Simulation summary

When H3 K1 S2 (space group Cmc2_1) is calculated with r2SCAN+rVV10 shifted to the HSE06 gap, the refractive index along the a axis at 589 nm is 1.92, the refractive index nb at 589 nm is 1.91 and the index of refraction for c-polarized light (589 nm) is 1.80.